Computed values

Compound	Symmetry	Method	Result
PbRhSc3Y3Si	P-6	PET-MAD-S 1.6 (machine-learned potential)	volume 23.9 Å³/atom
wurtzite BeTe	P63mc	PBEsol	lowest optical phonon at the zone centre (negative if imaginary) 65.27 cm⁻¹; mean lattice thermal conductivity at 300 K 68.52 W/(m K); lattice thermal conductivity across the c axis at 300 K 69.68 W/(m K); lattice thermal conductivity along the c axis at 300 K 66.21 W/(m K); mean lattice thermal conductivity at 300 K with a single isotope of each element 133.5 W/(m K)